Simulation summary

C9H14AgN5S3 (space group P63/m) by r2SCAN+rVV10 -> Ag c-axis RMS displacement at 298 K 0.172 angstrom, Ag RMS displacement ⊥ c at 298 K 0.211 angstrom, C c-axis RMS displacement at 298 K 0.127 angstrom, C RMS displacement ⊥ c at 298 K 0.149 angstrom, N c-axis RMS displacement at 298 K 0.137 angstrom, N RMS displacement ⊥ c at 298 K 0.163 angstrom
tetragonal InPS4(100)/orthorhombic GeSe(100) stack by r2SCAN+rVV10 with HSE06 band edges -> valence-band edge of the film above that of the substrate -2.41 eV, conduction-band edge of the film above that of the substrate -0.28 eV
UPt2Sn (space group P63/mmc), +2.4% biaxial strain in the (0001) plane, other dimensions held by LDA -> magnetic moment 0.3 μB/atom
SrMg4Ir (space group Pmma) by r2SCAN -> interband ε2 at 0.5 eV 103, interband ε2 at 0.75 eV 52, interband ε2 at 1 eV 31, interband ε2 at 1.25 eV 29, interband ε2 at 1.5 eV 18, interband ε2 at 2 eV 11
Mg2MnWO6 (space group R3) by r2SCAN+U -> ab-plane hole mass 4.7 m0
Y3Ga5HfO14 (space group P321) by r2SCAN -> ab-plane hole mass 44 m0, c-axis hole mass mh,c 1.6 m0
Mg5In (space group Amm2) by r2SCAN -> elastic Debye temperature θD 306.0 K
tetragonal Pt2Si(100)/tetragonal Ba2SnO4(001) by r2SCAN+rVV10 with HSE06 band edges (remark: this method failed a lab check: a barrier's change between two metals on one substrate) -> φBn 2.04 eV, φBp 2.38 eV